Calculations on a F atom occupying an O lattice site (FO) in β-CaB4O7 (2a site, fractional coordinates 0, 0.78, 0.6, growth limit where the defect forms most readily) with r2SCAN with HSE06 band edges (remark: further charges may be stable) yield a formation energy at the VBM for charge state +1 of -2.89 eV and a formation energy at the VBM for charge state -1 of 8.46 eV.